Calculated properties

HgCdTe₂(100) [zincblende (110)] on a rhombohedral Al₂O₃(011̄2) substrate
functional: r²SCAN+rVV10
ideal work of separation (W_sep): 0.53 J/m2
closest atomic contact across the interface: 2.39 Å
interface dipole barrier: 0.06 eV